r²SCAN + SOC run on Ca2GaGeP in P21/m, holes (remark: The undoped crystal's own electrons and holes change the coefficient by 10 μV/K or more up to 10¹⁹ per cm³ at 300 K, up to 10¹⁹ at 600 K and up to 10²⁰ at 900 K, and the second set's often at heavier doping and lower temperature too. Those values hang on the gap, and on giving electrons and holes the same relaxation time. r2SCAN usually makes a gap too narrow. HSE06 gives these bands a gap of 0.34 eV) finished: thermopower S with 1e+18 carriers/cm³ at 600 K = 40 μV/K, thermopower S with 1e+19 carriers/cm³ at 600 K = 71 μV/K, thermopower S with 1e+20 carriers/cm³ at 600 K = 99 μV/K
HSE run on ordered Hf0.875Zr0.125O2 in P-1, holes finished: thermopower S with 1e+18 carriers/cm³ at 600 K = 738 μV/K, thermopower S with 1e+19 carriers/cm³ at 600 K = 540 μV/K, thermopower S with 1e+20 carriers/cm³ at 600 K = 342 μV/K, thermopower S with 1e+21 carriers/cm³ at 600 K = 144 μV/K
HSE06 + SOC run on Ca2Ir2Si in C2/c, holes finished: thermopower S with 1e+18 carriers/cm³ at 600 K = -8 μV/K, thermopower S with 1e+19 carriers/cm³ at 600 K = -8 μV/K, thermopower S with 1e+20 carriers/cm³ at 600 K = -9 μV/K, thermopower S with 1e+21 carriers/cm³ at 600 K = -9 μV/K
HSE06 + SOC run on Ba5FSb3 in I4/mcm, holes finished: thermopower S with 1e+18 carriers/cm³ at 600 K = 503 μV/K, thermopower S with 1e+19 carriers/cm³ at 600 K = 309 μV/K, thermopower S with 1e+20 carriers/cm³ at 600 K = 144 μV/K, thermopower S with 1e+21 carriers/cm³ at 600 K = 35 μV/K
r²SCAN + SOC run on Ba7Cl2F12 in P-6, electrons finished: thermopower S with 1e+18 carriers/cm³ at 600 K = -533 μV/K, thermopower S with 1e+19 carriers/cm³ at 600 K = -336 μV/K, thermopower S with 1e+20 carriers/cm³ at 600 K = -154 μV/K, thermopower S with 1e+21 carriers/cm³ at 600 K = -23 μV/K
r²SCAN + SOC run on Sr2P4O12·6H2O in P-1, holes (remark: The holes are so heavy that they may hop rather than move in bands, which the calculation assumes) finished: thermopower S with 1e+18 carriers/cm³ at 600 K = 780 μV/K, thermopower S with 1e+19 carriers/cm³ at 600 K = 582 μV/K, thermopower S with 1e+20 carriers/cm³ at 600 K = 384 μV/K, thermopower S with 1e+21 carriers/cm³ at 600 K = 188 μV/K
r²SCAN + SOC run on Ba2CaO8P2 in C2/m, holes (remark: The holes are so heavy that they may hop rather than move in bands, which the calculation assumes) finished: thermopower S with 1e+18 carriers/cm³ at 600 K = 806 μV/K, thermopower S with 1e+19 carriers/cm³ at 600 K = 608 μV/K, thermopower S with 1e+20 carriers/cm³ at 600 K = 409 μV/K, thermopower S with 1e+21 carriers/cm³ at 600 K = 212 μV/K
r²SCAN + SOC run on Y2CH2 in P-3m1, holes (remark: The undoped crystal's own electrons and holes change the coefficient by 10 μV/K or more up to 10²⁰ per cm³ at 300 K, up to 10²⁰ at 600 K and up to 10²⁰ at 900 K, and the second set's often at heavier doping and lower temperature too. Those values, of which some even have their sign reversed, hang on the overlap, and on giving electrons and holes the same relaxation time. r2SCAN can close a real gap. HSE06 gives these bands no gap) finished: thermopower S with 1e+18 carriers/cm³ at 600 K = -40 μV/K, thermopower S with 1e+19 carriers/cm³ at 600 K = -39 μV/K, thermopower S with 1e+20 carriers/cm³ at 600 K = -29 μV/K, thermopower S with 1e+21 carriers/cm³ at 600 K = 13 μV/K
r²SCAN + SOC run on BiO7Y3 in P-1, electrons finished: thermopower S with 1e+18 carriers/cm³ at 600 K = -562 μV/K, thermopower S with 1e+19 carriers/cm³ at 600 K = -365 μV/K, thermopower S with 1e+20 carriers/cm³ at 600 K = -181 μV/K, thermopower S with 1e+21 carriers/cm³ at 600 K = -54 μV/K
r²SCAN + SOC run on ordered Mg0.5Cd0.5Te0.5Se0.5 in R3m, electrons finished: thermopower S with 1e+18 carriers/cm³ at 600 K = -355 μV/K, thermopower S with 1e+19 carriers/cm³ at 600 K = -172 μV/K, thermopower S with 1e+20 carriers/cm³ at 600 K = -55 μV/K
r²SCAN + SOC run on Br4I2PdRb2 in I4/mmm, electrons (remark: The undoped crystal's own electrons and holes change the coefficient by 10 μV/K or more up to 10¹⁹ per cm³ at 600 K and up to 10¹⁹ at 900 K, and the second set's often at heavier doping and lower temperature too. Those values hang on the gap, and on giving electrons and holes the same relaxation time. r2SCAN usually makes a gap too narrow. HSE06 gives these bands a gap of 0.85 eV) finished: thermopower S with 1e+18 carriers/cm³ at 600 K = -314 μV/K, thermopower S with 1e+19 carriers/cm³ at 600 K = -300 μV/K, thermopower S with 1e+20 carriers/cm³ at 600 K = -155 μV/K, thermopower S with 1e+21 carriers/cm³ at 600 K = -40 μV/K
r²SCAN + SOC run on LaO6RhTe in P-31c, electrons finished: thermopower S with 1e+18 carriers/cm³ at 600 K = -795 μV/K, thermopower S with 1e+19 carriers/cm³ at 600 K = -597 μV/K, thermopower S with 1e+20 carriers/cm³ at 600 K = -398 μV/K, thermopower S with 1e+21 carriers/cm³ at 600 K = -197 μV/K
r²SCAN + SOC run on S2TeZn3 in Cc, holes finished: thermopower S with 1e+18 carriers/cm³ at 600 K = 600 μV/K, thermopower S with 1e+19 carriers/cm³ at 600 K = 404 μV/K, thermopower S with 1e+20 carriers/cm³ at 600 K = 225 μV/K, thermopower S with 1e+21 carriers/cm³ at 600 K = 90 μV/K
HSE06 + SOC run on layered double perovskite CdCl12Cs4Sb2, electrons finished: thermopower S with 1e+18 carriers/cm³ at 600 K = -591 μV/K, thermopower S with 1e+19 carriers/cm³ at 600 K = -393 μV/K, thermopower S with 1e+20 carriers/cm³ at 600 K = -202 μV/K, thermopower S with 1e+21 carriers/cm³ at 600 K = -29 μV/K
r²SCAN + SOC run on defect chalcopyrite Ga2HgS4 in I-4, electrons finished: thermopower S with 1e+18 carriers/cm³ at 600 K = -392 μV/K, thermopower S with 1e+19 carriers/cm³ at 600 K = -203 μV/K, thermopower S with 1e+20 carriers/cm³ at 600 K = -69 μV/K
HSE06 + SOC run on As2BaO7Zn in P2_1/c, holes (remark: The holes are so heavy that they may hop rather than move in bands, which the calculation assumes) finished: thermopower S with 1e+18 carriers/cm³ at 600 K = 811 μV/K, thermopower S with 1e+19 carriers/cm³ at 600 K = 612 μV/K, thermopower S with 1e+20 carriers/cm³ at 600 K = 414 μV/K, thermopower S with 1e+21 carriers/cm³ at 600 K = 217 μV/K